We ran MACE-MPA-0 (machine-learned potential) on tetragonal SrPd3Ga intermetallic (P4/nmm) and found that its unit cell volume is 203.6 Å³, its number of formula units Z is 2 and its volume per atom is 20.36 Å³.